{"formula": "Mo₂AsP", "sg": "#44", "xc": "BLYP", "volume of the unit cell [Å³]": 130.8, "number of formula units Z": 2}
{"formula": "ordered In₀.₂Ga₀.₆Al₀.₂N", "sg": "#160", "xc": "GFN1-xTB (tight binding)", "unit cell volume (hexagonal axes, 30 atoms) [Å³]": 408.5}
{"formula": "AlB2-type scandium diboride", "sg": "#191", "xc": "RPBE", "cell volume (3 atoms) [Å³]": 30.54, "volume per atom [Å³]": 10.18}
{"formula": "Ir₇Y₂", "sg": "#166", "xc": "r2SCAN", "unit cell volume (hexagonal axes) [Å³]": 940.7, "number of formula units Z": 6}
{"formula": "Zn₃O₄", "sg": "#227", "xc": "PBEsol", "unit cell volume (56 atoms) [Å³]": 594.1}
{"formula": "Hf2SSeTe2", "sg": "Pmm2", "xc": "r2SCAN", "volume of the unit cell [Å³]": 349.2, "number of atoms in the cell": 12, "volume per atom [Å³]": 29.10}
{"formula": "Fe2CoGa", "sg": "F-43m", "xc": "BEEF-vdW", "volume of the conventional unit cell (Z = 4) [Å³]": 190.8}
{"formula": "fcc ruthenium", "xc": "PBEsol", "volume of the unit cell [Å³]": 53.51, "number of atoms in the cell": 4}
{"formula": "Cd₃(OH)₆·2H₂O", "sg": "#10", "xc": "r2SCAN+rVV10", "unit cell volume [Å³]": 193.4, "number of formula units Z": 1, "volume per atom [Å³]": 9.210}
{"formula": "LaPS", "sg": "#62", "xc": "r2SCAN+rVV10", "conventional cell volume (Z = 8) [Å³]": 553.4, "volume per atom [Å³]": 23.06}
{"formula": "Sn₃Pd₃Mg₂", "sg": "#193", "xc": "SevenNet-0 (machine-learned potential)", "unit cell volume [Å³]": 320.2, "number of atoms in the cell": 16}
{"formula": "AgCu₃Ba₂O₄", "sg": "#12", "xc": "PBEsol", "unit cell volume [Å³]": 334.2, "number of atoms in the cell": 20}
{"formula": "Fe₃BaO₆", "sg": "#63", "xc": "r2SCAN+rVV10", "unit cell volume (Z = 4) [Å³]": 568.0, "volume per atom [Å³]": 14.20}
{"formula": "NbAlC₂", "sg": "#166", "xc": "PBEsol", "volume of the unit cell (hexagonal axes) [Å³]": 124.1, "number of formula units Z": 3}
{"formula": "Co2AgRu4", "sg": "Imm2", "xc": "SevenNet-0 (machine-learned potential)", "remark": "doubtful: it relaxed to a cell whose proportions differ from the given one's by over 8%", "unit cell volume [Å³]": 196.5, "number of atoms in the cell": 14}
{"formula": "PbBaN₂C₂S₂Cl₂", "sg": "#6", "xc": "LDA", "unit cell volume [Å³]": 202.9, "number of formula units Z": 1}
{"formula": "Hf2TiMo9", "sg": "Immm", "xc": "SevenNet-l3i5 (machine-learned potential)", "unit cell volume [Å³]": 397.3, "number of formula units Z": 2}
{"formula": "Sn₃Fe₄Ba₄K₂O₁₇", "sg": "#155", "xc": "HSE06", "volume of the conventional unit cell (hexagonal axes, 90 atoms) [Å³]": 1494, "volume per atom [Å³]": 16.60}
{"formula": "Zn₂Pb₃S₂Se₃", "sg": "#160", "xc": "r2SCAN", "volume of the conventional unit cell (hexagonal axes, 30 atoms) [Å³]": 761.3}
{"formula": "AlSc₃O₆", "sg": "#146", "xc": "PBEsol", "unit cell volume (hexagonal axes) [Å³]": 322.0, "number of atoms in the cell": 30}
{"formula": "MoRh", "sg": "P21/m", "xc": "PBEsol", "remark": "doubtful: it relaxed to a cell whose proportions differ from the given one's by over 8%", "cell volume [Å³]": 56.99, "number of formula units Z": 2, "volume per atom [Å³]": 14.25}
{"formula": "Bi₂UO₆", "sg": "#164", "xc": "SevenNet-0+D3(BJ) (machine-learned potential)", "unit cell volume [Å³]": 125.4, "number of formula units Z": 1, "volume per atom [Å³]": 13.93}
{"formula": "Y3SeS2", "sg": "Immm", "xc": "r2SCAN", "conventional cell volume (12 atoms) [Å³]": 264.2}
{"formula": "paramelaconite (Cu₄O₃)", "xc": "r2SCAN", "unit-cell volume [Å³]": 331.2, "number of atoms in the cell": 28, "volume per atom [Å³]": 11.83}